compound & symmetry & method & unit cell volume [Å³] & number of atoms in the cell \\
\hline
Co$_3$LiO$_5$ & Cmcm & r²SCAN+U & 340.6 & 36 \\